At the DFT-HSE06 level, the bismuth sulfide Bi₂S₃ in P6₃mc, hexagonal shows a calculated Eg (direct) of 1.36 eV. In the lab, Bi2S3 (Pnma) shows a smallest direct gap of 1.7 eV (electrodeposited film).
According to DD-RSH-CAM with spin-orbit coupling, the lithium lead bismuth chloride LiPbBiCl₆ in P-6, hexagonal has a calculated band gap Eg of 3.18 eV.
According to r2SCAN+rVV10, TlSbO₃ in P6₃mc, hexagonal has an E_form of -1.18 eV per atom.
At the DFT-r2SCAN level, the yttrium rhenium boride YRe₂B₂ in Fddd, orthorhombic (no spin) shows a D_calc of 10.78 g/cm³, a cohesive energy of 6.64 eV per atom and an electronic density of states at the Fermi level N(EF) of 0.46 per eV per atom.
According to r2SCAN+D4, CONS in C2/c, monoclinic has a volume per atom of 16.2 Å3/atom.
At the DFT-HSE06 level, KPdF3 in Pnma shows a largest site-resolved magnetic moment of 1.39 μB and a volume magnetization μ0M of 0.00 T.
At the r2SCAN+rVV10 level, the rubidium copper tantalum sulfide Rb₂CuTaS₄ in Fddd, orthorhombic shows a net magnetic moment μ of 0.00 Bohr magnetons per atom.
At the DFT-r2SCAN level, the mercury hydride HgH₂ in P4₂/mnm, tetragonal shows a volume per atom of 16.3 Å3/atom.